Calculated properties

Within r2SCAN+rVV10 with HSE06 band edges, a nitrogen-for-sulfur substitution (N_S) in ordered SrSe₀.₂S₀.₈ (C2/m) (Wyckoff position 4i (0.2, 0, 0.3), at the chemical potential limit that most favours the defect) (remark: further charges may be stable) is found to have an E_f(q = +2, EF = E_VBM) of 0.25 eV, an E_f(q = +1, EF = E_VBM) of 0.88 eV, an E_f(q = 0, EF = E_VBM) of 1.43 eV and an E_f(q = -1, EF = E_VBM) of 3.08 eV. Within GGA-PBEsol, Na₂Se (Pn-3m) is found to have a computed Eg^dir of 1.415 eV. Within r2SCAN meta-GGA, KGaH₃BP₂O₁₀ (C2/c) is found to have a r2SCAN band gap before spin-orbit correction of 5.89 eV. In₂Ga (I4/mcm) was studied in r2SCAN meta-GGA, where its unsigned quadrupole coupling constant (QCC) of Ga equals 1.88 MHz and its highest zero-field quadrupole resonance frequency of the Ga nuclei equals 0.938 MHz. Within r2SCAN meta-GGA, YOsB₂ (Pnma) is found to have a Drude plasma energy ħΩ_p of 1.86 eV, an rms electron group velocity at EF of 2.16 ×10⁵ m/s, a ρλ of 33.2 ×10⁻¹⁶ Ω m², a minimum plasma frequency of 1.64 eV, a largest intraband plasma frequency of 2.05 eV and a figure of merit ρλ along the optimal transport axis of 29.0 ×10⁻¹⁶ Ω m². ZnSbF₅ (Cc) was studied in r2SCAN shifted to the HSE06 gap, where its direct optical absorption onset E_onset at 1 μm⁻¹ equals 5.59 eV, its computed absorption onset relative to the band gap equals 0.21 eV, its direct optical absorption onset E_onset at 10 μm⁻¹ equals 5.71 eV, its direct absorption coefficient at 589 nm equals 0.00 per μm and its ideal solar cell efficiency for a 0.5 μm thick absorber with direct absorption only equals 0.0 %. Within r2SCAN meta-GGA, NaEuAsS4 (Ama2) (at 300 K) is found to have a Λ_median of heat-carrying phonons of 13 nm, a median velocity of the phonons responsible for heat conduction of 2.0 km/s and a median lifetime of the phonons responsible for heat conduction of 6.6 ps. a film of GeSb₂Te₄(0001) on hexagonal MoS₂(0001) was studied in r2SCAN+rVV10 with HSE06 band edges, where its Ev(film) - Ev(substrate) equals 1.00 eV. P63mc GaN(10-10) on Fm-3m MgS(100) was studied in r2SCAN+rVV10 with HSE06 band edges, where its Ev(film) - Ev(substrate) equals -0.0988 eV and its Ec(film) - Ec(substrate) equals -0.734 eV. Within r2SCAN + spin-orbit coupling, Rb₂Ba₂IrO₆ (C2/m) is found to have a MAE per unit volume of 2.08 MJ/m³ and a MCA energy of 2.9 meV per magnetic atom. Hf₄IrSi (P4/mcc) was studied in r2SCAN meta-GGA, where its D(EF) with spin-orbit interaction equals 1.11 per eV per atom and its E_coh with spin-orbit coupling equals 6.57 eV/atom. Within r2SCAN meta-GGA, cubic SrF₂ is found to have an averaged Sr self-IFC of 134 N/m and an averaged F self-IFC of 75 N/m. Within r2SCAN meta-GGA, MgFeNi₂C (P4/mmm) (ε_[100] = -1.5%, uniaxial) (remark: doubtful) is found to have a wavenumber of the lowest-lying optical phonon at the Brillouin zone centre (negative if imaginary) of 129.0 cm-1. Electrons in Cu2HgGeSe2S2 (Fmm2) was studied in HSE06 + spin-orbit coupling, where its peak thermoelectric power factor per relaxation time at 300 K equals 1.8 ×10¹⁰ W/(m K² s), its peak thermoelectric power factor per relaxation time at 600 K equals 7.4 ×10¹⁰ W/(m K² s) and its peak thermoelectric power factor per relaxation time at 900 K equals 16 ×10¹⁰ W/(m K² s). Within r2SCAN meta-GGA, Ca₂Pd₂Ga (Immm) is found to have an EFG tensor eigenvalue Vzz for Ca of -2.35 ×10²¹ V/m², a Ca quadrupolar asymmetry parameter ηQ of 0.58, an unsigned quadrupole coupling constant (QCC) of Ca of 2.32 MHz, a highest zero-field quadrupole resonance frequency of the Ca nuclei of 0.479 MHz, an EFG tensor eigenvalue Vzz for Pd of -11.1 ×10²¹ V/m² and a Pd quadrupolar asymmetry parameter ηQ of 0.75. Within G0W0 with the Wannier-Mott model (from r2SCAN), SnGeO4 (I41md) (remark: with the binding by the Wannier-Mott model) is found to have a computed Eg^opt (G0W0+BSE) of 3.37 eV and a lowest zero-momentum exciton energy EX (G0W0/BSE) of 3.37 eV.